Calculations on CdSrSi in P6₃/mmc with r²SCAN yield a bulk resistivity times mean free path along the axis where the product is largest of 423 ×10⁻¹⁶ Ω m².
Calculations on BiAl₂Y₅ in I4/mcm with r²SCAN yield a bulk resistivity times mean free path along the axis where the product is largest of 35.1 ×10⁻¹⁶ Ω m².
With r²SCAN, we obtain for W₅Ge₃ in I4/mcm a bulk resistivity times mean free path along the axis where the product is largest of 17.7 ×10⁻¹⁶ Ω m².
Calculations on Sn₃IrLa₃Ge₂ in P6̄2m with r²SCAN yield a bulk resistivity times mean free path along the axis where the product is largest of 32.3 ×10⁻¹⁶ Ω m².
With r²SCAN, we obtain for V₃Ta₂Ge in P6₃/mmc a bulk resistivity times mean free path along the axis where the product is largest of 14.8 ×10⁻¹⁶ Ω m².
With r²SCAN, we obtain for ZnIrNiTa in I4̄m2 a bulk resistivity times mean free path along the axis where the product is largest of 81.5 ×10⁻¹⁶ Ω m².
With r²SCAN, we obtain for FeNi2Al4 in R-3m a bulk resistivity times mean free path along the axis where the product is largest of 40.5 ×10⁻¹⁶ Ω m².
Calculations on BiPdSnO6 in P-31c with r²SCAN yield a bulk resistivity times mean free path along the axis where the product is largest of 37.5 ×10⁻¹⁶ Ω m².
Calculations on LaMg3Ni2 in C2/m with r²SCAN yield a bulk resistivity times mean free path along the axis where the product is largest of 22.1 ×10⁻¹⁶ Ω m².
Calculations on Al₂IrCr₂B₂ in Cmmm with r²SCAN yield a bulk resistivity times mean free path along the axis where the product is largest of 64.8 ×10⁻¹⁶ Ω m² and a current spin polarization of -49 %.
With r²SCAN, we obtain for Al₅Zn₄ in I4/mmm a bulk resistivity times mean free path along the axis where the product is largest of 6.66 ×10⁻¹⁶ Ω m².
With r²SCAN, we obtain for Sn₂Sc₅As in I4/mcm a bulk resistivity times mean free path along the axis where the product is largest of 33.1 ×10⁻¹⁶ Ω m² and a current spin polarization of 17 %.